First-principles data

Formula & Symmetry & Functional & Conventional cell volume [Å³] & Number of formula units Z \\
\hline
In$_{8}$AuAg$_{3}$ & Ibam & r2SCAN meta-GGA & 1076 & 4 \\